Simulation summary

crystal & space group & functional & unit-cell volume [Å³] & number of formula units Z & volume per atom [Å³] \\
\hline
orthorhombic Si5C3Sn2 & Imm2, no. 44 & PET-MAD-S 1.6 (machine-learned potential) & 327.3 & 2 & 16.36 \\